Calculated properties

- orthorhombic Ca<sub>2</sub>AlSi<sub>3</sub> (Imm2): PET-OMat-S (machine-learned potential) conventional cell volume (Z = 2) 257.3 Å³, volume per atom 21.44 Å³
- KY3S3TeSe (P-6): PET-OMAD-S (machine-learned potential) conventional cell volume (9 atoms) 353.5 Å³
- tetragonal LaAu<sub>2</sub>Ga<sub>2</sub> (P4/nmm): r2SCAN conventional cell volume 208.3 Å³, number of atoms in the cell 10, volume per atom 20.83 Å³
- As2 Cr1 Ru2 Ti1 (R3m): r2SCAN conventional cell volume (hexagonal axes, Z = 3) 288.5 Å³
- NaCl-type CdS: r²SCAN+D3(BJ) conventional cell volume (Z = 4) 160.2 Å³
- Ba4Bi2S (I4/mmm): AM05 conventional cell volume 613.0 Å³, number of formula units Z 2
- 3R-TaS<sub>2</sub>: PBE+D3(BJ) conventional cell volume (hexagonal axes, 9 atoms) 168.5 Å³
- monoclinic Y<sub>3</sub>BiS<sub>6</sub> (P2<sub>1</sub>/m): r2SCAN conventional cell volume 480.6 Å³, number of atoms in the cell 20